According to HSE06, PbMg2F6 (space group C2/m) has a calculated Eg^dir of 6.49 eV, a density of 4.67 g/cc and an energy above the lowest-energy combination of other phases of 19 meV/atom.
At the MACE-MPA-0 (machine-learned potential) level, SrPbRu2O6 (space group I-42m) ((110) biaxial strain, ε = -1%) shows a total energy per atom referenced to zero strain of 1.800 meV/atom and an average in-plane stress (σxx + σyy)/2 (tensile > 0) of -2.289 GPa.